r2SCAN+U run on PrMoO4 (C2/c) finished: cell volume V = 323.3 Å³, number of atoms in the cell = 24
r2SCAN meta-GGA run on Y2Pd4CuGa3 (P-4m2) finished: cell volume V (Z = 1) = 179.3 Å³
GAM run on TiIr2Al (Fm-3m) finished: cell volume V (Z = 4) = 229.6 Å³
r2SCAN+rVV10 run on vacancy-ordered double perovskite Rb2TeBr6 (Fm-3m) finished: cell volume V (Z = 4) = 1225 Å³
r2SCAN meta-GGA run on Sc4N3 (I4/mmm) finished: cell volume V (14 atoms) = 183.7 Å³, volume per atom = 13.12 Å³
r2SCAN meta-GGA run on SrNiPbSn (Cmcm) finished: cell volume V = 405.0 Å³, number of atoms in the cell = 16, volume per atom = 25.31 Å³
HSE06 hybrid DFT run on BaPdPb3 (I4mm) finished: cell volume V = 299.6 Å³, number of atoms in the cell = 10
DFT (PBEsol) run on Mg2HgSnSe4 (Pmm2) finished: cell volume V = 181.0 Å³, number of atoms in the cell = 8
HSE06 hybrid DFT run on CoNiCu2 (I-4m2) (remark: doubtful: the cells may be in different spin or electronic states, so their differences needn't come from the stated change) finished: cell volume V = 97.11 Å³, number of atoms in the cell = 8
r2SCAN meta-GGA run on Rh4Zn2SnGe (P4/mmm) finished: cell volume V = 113.5 Å³, number of formula units Z = 1
PET-OMat-S (machine-learned potential) run on Al4PAs2Sb (Pmm2) finished: cell volume V = 194.5 Å³, number of formula units Z = 1, volume per atom = 24.31 Å³
DFT (PBE) run on CaIrO3 (I4/mcm) finished: cell volume V (20 atoms) = 240.9 Å³
HSE06+D3 run on He (Fm-3m) (remark: doubtful: two programs disagree under rVV10) finished: cell volume V = 51.21 Å³, number of atoms in the cell = 4, volume per atom = 12.80 Å³
r2SCAN+rVV10+SOC run on PtTeCl2 (P21/m) finished: cell volume V = 202.0 Å³, number of formula units Z = 2
MACE-MPA-0 (machine-learned potential) run on trigonal Se (P3121) finished: cell volume V (3 atoms) = 96.44 Å³, volume per atom = 32.15 Å³
EAM (force field) run on AgCuAl (P21/m) finished: cell volume V = 93.05 Å³, number of atoms in the cell = 6